| Formula | Symmetry | Method | Result |
|---|---|---|---|
| cubic Ge4Ir4Sr3 | I-43m, cubic | r2SCAN | iridium 5d occupation number per atom 8.2; occupied Ir 5d band center relative to the Fermi level -2.87 eV; germanium 4s occupation number per atom 1.5; occupied Ge 4s band center relative to the Fermi level -9.10 eV; germanium 4p occupation number per atom 3.1; occupied Ge 4p band center relative to the Fermi level -3.33 eV |
| tetragonal Rh2ZnZr | P4/mmm, tetragonal | r2SCAN | zirconium 4d occupation number per atom 3.0; occupied Zr 4d band center relative to the Fermi level -3.55 eV; rhodium 4d occupation number per atom 8.5; occupied Rh 4d band center relative to the Fermi level -3.08 eV; zinc 3d occupation number per atom 9.9; occupied Zn 3d band center relative to the Fermi level -7.54 eV |
| rhombohedral Au3Ba8 | R-3, rhombohedral | r2SCAN | barium 5p occupation number per atom 6.0; occupied Ba 5p band center relative to the Fermi level -14.65 eV; gold 5d occupation number per atom 9.8; occupied Au 5d band center relative to the Fermi level -4.74 eV |
| orthorhombic Gd3Ni2Rh2Si4 | Immm, orthorhombic | r2SCAN | gadolinium 5d occupation number per atom 2.1; occupied Gd 5d band center relative to the Fermi level -2.63 eV; gadolinium 4f occupation number per atom 7.1; occupied Gd 4f band center relative to the Fermi level -5.04 eV; nickel 3d occupation number per atom 8.9; occupied Ni 3d band center relative to the Fermi level -1.99 eV |
| Cs2AgVBr6 | Fm-3m | r²SCAN+U+rVV10 | bromine 4p occupation number per atom 5.6; centre of gravity of the occupied Br 4p states with respect to the top of the valence band -1.69 eV |
| tetragonal Ca3SrZn4 | P4/mmm, tetragonal | r2SCAN | zinc 3d occupation number per atom 10; occupied Zn 3d band center relative to the Fermi level -7.17 eV |
| monoclinic Cd2CuF9K3 | C2/m, monoclinic | r²SCAN+U | fluorine 2p occupation number per atom 5.8; centre of gravity of the occupied F 2p states with respect to the top of the valence band -2.88 eV |
| monoclinic FeO10P2Ti2 | P21/c, monoclinic | r²SCAN+U | oxygen 2p occupation number per atom 5.0; centre of gravity of the occupied O 2p states with respect to the top of the valence band -4.48 eV |
| rhombohedral Mg4PtZn2 | R-3m, rhombohedral | r2SCAN | platinum 5d occupation number per atom 9.4; occupied Pt 5d band center relative to the Fermi level -3.69 eV; zinc 3d occupation number per atom 10; occupied Zn 3d band center relative to the Fermi level -7.88 eV |
| Ni2SnGe | Pbcm | r2SCAN | germanium 4s occupation number per atom 1.5; occupied Ge 4s band center relative to the Fermi level -9.01 eV; germanium 4p occupation number per atom 2.9; occupied Ge 4p band center relative to the Fermi level -3.81 eV |
| hexagonal PbYbZn | P63mc, hexagonal | r2SCAN | ytterbium 5d occupation number per atom 2.0; occupied Yb 5d band center relative to the Fermi level -3.81 eV; ytterbium 4f occupation number per atom 13.8; occupied Yb 4f band center relative to the Fermi level -0.35 eV; zinc 3d occupation number per atom 9.9; occupied Zn 3d band center relative to the Fermi level -7.93 eV |
| monoclinic CoGe2Tm2 | C2/m, monoclinic | r2SCAN | germanium 4p occupation number per atom 3.0; occupied Ge 4p band center relative to the Fermi level -2.99 eV |
| tetragonal BaMg9Pt2 | I41/amd, tetragonal | r2SCAN | barium 5p occupation number per atom 6.0; occupied Ba 5p band center relative to the Fermi level -13.95 eV; platinum 5d occupation number per atom 9.5; occupied Pt 5d band center relative to the Fermi level -3.25 eV |
| trigonal Bi2CdO6 | P321, trigonal | r2SCAN | oxygen 2p occupation number per atom 5.0; centre of gravity of the occupied O 2p states with respect to the top of the valence band -1.80 eV |
| orthorhombic IrPtSi2 | Pmc21, orthorhombic | r2SCAN | iridium 5d occupation number per atom 8.1; occupied Ir 5d band center relative to the Fermi level -3.84 eV; platinum 5d occupation number per atom 8.9; occupied Pt 5d band center relative to the Fermi level -4.77 eV; silicon 3p occupation number per atom 2.7; occupied Si 3p band center relative to the Fermi level -4.93 eV |
| hexagonal CScSnTi | P63mc, hexagonal | r2SCAN | scandium 3d occupation number per atom 1.9; titanium 3d occupation number per atom 2.8; occupied Ti 3d band center relative to the Fermi level -2.33 eV; tin 5s occupation number per atom 1.5; occupied Sn 5s band center relative to the Fermi level -7.40 eV; tin 5p occupation number per atom 2.9 |
| monoclinic CrNdOS2 | C2/m, monoclinic | r2SCAN | sulfur 3p occupation number per atom 4.7; centre of gravity of the occupied S 3p states with respect to the top of the valence band -3.10 eV |
| monoclinic CrGa2MoO6 | C2/c, monoclinic | r²SCAN+U | gallium 4s occupation number per atom 0.5; centre of gravity of the occupied Ga 4s states with respect to the top of the valence band -7.05 eV; gallium 4p occupation number per atom 0.7; centre of gravity of the occupied Ga 4p states with respect to the top of the valence band -4.99 eV; chromium 3d occupation number per atom 4.1; centre of gravity of the occupied Cr 3d states with respect to the top of the valence band -2.82 eV |
| rhombohedral O6OsPbTl2 | R-3, rhombohedral | r2SCAN | thallium 6s occupation number per atom 1.7; centre of gravity of the occupied Tl 6s states with respect to the top of the valence band -3.52 eV; thallium 6p occupation number per atom 0.6; centre of gravity of the occupied Tl 6p states with respect to the top of the valence band -3.74 eV; lead 6s occupation number per atom 1.8; centre of gravity of the occupied Pb 6s states with respect to the top of the valence band -6.02 eV |
| monoclinic AgCaScTe3 | P21/m, monoclinic | r²SCAN+rVV10 | silver 4d occupation number per atom 9.9; centre of gravity of the occupied Ag 4d states with respect to the top of the valence band -4.73 eV; scandium 3d occupation number per atom 1.7; centre of gravity of the occupied Sc 3d states with respect to the top of the valence band -2.50 eV; tellurium 5s occupation number per atom 1.8; centre of gravity of the occupied Te 5s states with respect to the top of the valence band -11.15 eV |
| tetragonal Mg4MnSe5 | I-4, tetragonal | r²SCAN+rVV10 | manganese 3d occupation number per atom 5.3; centre of gravity of the occupied Mn 3d states with respect to the top of the valence band -2.22 eV; selenium 4p occupation number per atom 5.4; centre of gravity of the occupied Se 4p states with respect to the top of the valence band -1.94 eV |
| (C4H6O4)(CH4N2S)2 | P-1 | r²SCAN+rVV10 | nitrogen 2p occupation number per atom 4.1; centre of gravity of the occupied N 2p states with respect to the top of the valence band -5.58 eV; sulfur 3p occupation number per atom 4.5; centre of gravity of the occupied S 3p states with respect to the top of the valence band -1.01 eV |
| tetragonal Ga2NbTi2 | P4/mbm, tetragonal | r2SCAN | titanium 3d occupation number per atom 2.9; occupied Ti 3d band center relative to the Fermi level -1.24 eV; niobium 4d occupation number per atom 4.3; occupied Nb 4d band center relative to the Fermi level -1.37 eV; gallium 4s occupation number per atom 1.1; occupied Ga 4s band center relative to the Fermi level -6.69 eV |
| monoclinic FeHfSi2Zr | C2/m, monoclinic | r2SCAN | silicon 3p occupation number per atom 3.0; occupied Si 3p band center relative to the Fermi level -3.61 eV |